DFT results

SnSiGe2Se8 in C2 by BEEF-vdW -> cell volume 733.2 Å³, number of atoms in the cell 24
Sn$_{3}$PbSe$_{2}$Te$_{2}$ in No. 42 by DFT (r2SCAN) -> unit cell volume (Z = 4) 1004 Å³
2H-WTe2 in P63/mmc by rev-vdW-DF2 -> unit cell volume (6 atoms) 153.8 Å³
GdNi$_{2}$Ge$_{2}$ in No. 139 by PET-OMat-S (machine-learned potential) -> unit cell volume (Z = 2) 164.5 Å³
AgInSn$_{2}$ in No. 187 by DFT (PBEsol) -> unit cell volume (Z = 2) 203.2 Å³, volume per atom 25.40 Å³
SbSI in Pnma by DFT (r2SCAN) -> unit cell volume (Z = 4) 382.4 Å³
Cr$_{6}$MnCoSn$_{4}$ in No. 107 by PET-OMat-S (machine-learned potential) -> cell volume V (24 atoms) 356.7 Å³, volume per atom 14.86 Å³
Zn$_{2}$Al$_{2}$Se$_{3}$Te$_{2}$ in No. 164 by HSE06+D3 -> unit cell volume (9 atoms) 225.5 Å³
Ni$_{2}$Fe$_{3}$Te$_{4}$ in No. 12 by DFT (r2SCAN) -> unit cell volume 351.7 Å³, number of formula units Z 2
SrCu$_{2}$O$_{2}$ in No. 141 by rigid-ion Morse (force field) (remark: doubtful: it relaxed to a cell whose proportions differ from the given one's by over 8%) -> conventional cell volume (20 atoms) 273.3 Å³
Si$_{3}$Br$_{7}$ in No. 148 by r2SCAN+rVV10 -> cell volume V (hexagonal axes, Z = 6) 1793 Å³
CaCu5-type LaNi$_{5}$ by DFT (r2SCAN) -> conventional cell volume (Z = 1) 83.94 Å³, volume per atom 13.99 Å³